DFT results

SmGa6 (P4/nbm) by DFT (r2SCAN) → N(E_F) 0.12 per eV per atom
Zn₄Cu₄Ca₃ (I4̄3m) by DFT (r2SCAN) → N(E_F) 0.37 per eV per atom